## Sr2NiCoO6 (I4/mmm)
DFT (r2SCAN) results
energy span of the magnon dispersion: 105 meV

## Sc₃NiAl₂C (Fd-3m, cubic)
DFT (r2SCAN) results
energy span of the magnon dispersion: 118 meV

## YCoGeH (P4/nmm)
DFT (r2SCAN) results
remark: The state that began with all its spins parallel has lost its moments, and lies 8.0 meV per spin above this order in r2SCAN, which is far less than parallel spins do in the model. So its spins don't follow the model, and none of these values can be relied on
energy span of the magnon dispersion: 230 meV

## Ag3ReBr2Cl6 (C2/m)
DFT (r2SCAN) results
energy span of the magnon dispersion: 92 meV

## Hf3Fe2In3 (P-62m)
DFT (r2SCAN) results
energy span of the magnon dispersion: 373 meV